Formula & Space group & Theory & N(EF) [per eV per atom] \\
\hline
Sc4CuAl & Cm & r2SCAN meta-GGA & 0.59 \\
Ba12Pt5Ag & C2/m & r2SCAN+rVV10 & 0.55 \\
LaNbRu & P4/nmm & r2SCAN meta-GGA & 1.00 \\
Ta5CrMn4 & P4/mmm & r2SCAN meta-GGA & 0.32 \\
perovskite-type SmRh3B & - & r2SCAN meta-GGA & 0.57 \\
ZrCu4Zn8 & I4/mmm & r2SCAN meta-GGA & 0.32 \\
Ca3Ga2Sn2 & Immm & r2SCAN meta-GGA & 0.25 \\
Y2Fe12P7 & P-6 & r2SCAN meta-GGA & 0.43 \\
RuAlSi & P-1 & r2SCAN meta-GGA & 0.097 \\
ZrNi4Al & F-43m & r2SCAN meta-GGA & 0.79 \\
Y7Pt2Se2 & Imm2 & r2SCAN meta-GGA & 0.72 \\
NiPd2I6 & C2/m & r2SCAN+U+rVV10 & 0.082 \\
NbZnGaAl & I-4m2 & r2SCAN meta-GGA & 0.34 \\
Pt8Si2B & C2/m & r2SCAN meta-GGA & 0.33 \\
Zr2Ni3Si & P6_3/mmc & r2SCAN meta-GGA & 0.77 \\
Sc5In2Bi & I4/mcm & r2SCAN meta-GGA & 0.69 \\